DFT (r2SCAN) predicts that RhAsS (Pca2₁) has a Froehlich coupling parameter of the electron polaron of 0.155, a conduction-band polaron binding energy of 5.1 meV, an electron polaron effective mass of 0.54 mₑ and an average longitudinal optical (LO) phonon energy of 33 meV.
DFT (r2SCAN) predicts that Hf₂N₂S (P3̄m1) has a Froehlich coupling parameter of the electron polaron of 0.866, a conduction-band polaron binding energy of 52 meV, an electron polaron effective mass of 0.52 mₑ, a Fröhlich polaron coupling constant for holes of 0.869, a polaronic binding energy of a hole of 52 meV and a h⁺ polaron eff. mass of 0.53 mₑ.
DFT (r2SCAN) predicts that cation-ordered orthorhombic zinc titanium nitride has a Froehlich coupling parameter of the electron polaron of 0.921, a conduction-band polaron binding energy of 81 meV, an electron polaron effective mass of 1.3 mₑ, a Fröhlich polaron coupling constant for holes of 1.60, a polaronic binding energy of a hole of 142 meV and a h⁺ polaron eff. mass of 3.8 mₑ.
DFT (r2SCAN) gives LaAuO2 (Immm) a Froehlich coupling parameter of the electron polaron of 1.58, a conduction-band polaron binding energy of 73 meV, an electron polaron effective mass of 0.85 mₑ and an average longitudinal optical (LO) phonon energy of 44 meV.
DFT (r2SCAN) gives SrSi₆N₈ (Imm2) a Froehlich coupling parameter of the electron polaron of 3.76, a conduction-band polaron binding energy of 212 meV, a Fröhlich polaron coupling constant for holes of 3.73, a polaronic binding energy of a hole of 210 meV, a h⁺ polaron eff. mass of 4.8 mₑ and an average longitudinal optical (LO) phonon energy of 53 meV.
r2SCAN+rVV10 and r2SCAN predicts that Cs₃ZnBr₅ (cesium zinc bromide) (I4/mcm) has a Froehlich coupling parameter of the electron polaron of 3.52, a conduction-band polaron binding energy of 51 meV, an electron polaron effective mass of 0.86 mₑ and an average longitudinal optical (LO) phonon energy of 14 meV.
DFT (r2SCAN) predicts that NdZnPO (R-3m) has a Froehlich coupling parameter of the electron polaron of 1.11, a conduction-band polaron binding energy of 55 meV, an electron polaron effective mass of 0.93 mₑ, a Fröhlich polaron coupling constant for holes of 0.935, a polaronic binding energy of a hole of 46 meV and a h⁺ polaron eff. mass of 0.56 mₑ.
DFT (r2SCAN) gives Ca₃In₂P₄ (calcium indium phosphide) (Pnnm) a Froehlich coupling parameter of the electron polaron of 0.967, a conduction-band polaron binding energy of 30 meV, an electron polaron effective mass of 0.48 mₑ, a Fröhlich polaron coupling constant for holes of 0.730, a polaronic binding energy of a hole of 24 meV and a h⁺ polaron eff. mass of 0.36 mₑ.
r2SCAN+rVV10 and r2SCAN gives Pb₃O₂I₂ (Pnma) a Froehlich coupling parameter of the electron polaron of 2.63, a conduction-band polaron binding energy of 64 meV, an electron polaron effective mass of 1.4 mₑ, a Fröhlich polaron coupling constant for holes of 3.31, a polaronic binding energy of a hole of 81 meV and a h⁺ polaron eff. mass of 2.8 mₑ.
r2SCAN+rVV10 and r2SCAN predicts that Ca3As2 (P-3m1) has a Froehlich coupling parameter of the electron polaron of 1.38, a conduction-band polaron binding energy of 39 meV, an electron polaron effective mass of 0.92 mₑ, a Fröhlich polaron coupling constant for holes of 1.34, a polaronic binding energy of a hole of 39 meV and a h⁺ polaron eff. mass of 0.73 mₑ.
r2SCAN+rVV10 and r2SCAN gives strontium tetrachloroaluminate (I4₁/acd) a Froehlich coupling parameter of the electron polaron of 2.52, a conduction-band polaron binding energy of 71 meV, an electron polaron effective mass of 0.74 mₑ, a Fröhlich polaron coupling constant for holes of 12.9 and an average longitudinal optical (LO) phonon energy of 27 meV.
DFT (r2SCAN) predicts that cubic spinel germanium nitride has a Froehlich coupling parameter of the electron polaron of 0.691, a conduction-band polaron binding energy of 67 meV, an electron polaron effective mass of 0.48 mₑ and an average longitudinal optical (LO) phonon energy of 96 meV.